Calculated properties

CuAl$_3$As$_2$Se$_2$ (space group P-4m2, #115) was studied in MPB, on r²SCAN with the gap of HSE06, where its smallest centre-to-centre separation of a waveguide pair at λ = 1550 nm equals 1443 nm.